When digallium tetrabromide (GaBr2) in No. 12 (at 3 GPa) is calculated with r²SCAN+rVV10, the volume per atom is 28 Å³ per atom.
We ran DFT-r2SCAN on In2O2Te in No. 139 and found that its volume per atom is 18 Å³ per atom.